{"compound": "As5Ga4In", "space_group": "I-4m2", "method": "SevenNet-l3i5 (machine-learned potential)", "unit cell volume [Å³]": 498.6, "number of atoms in the cell": 20}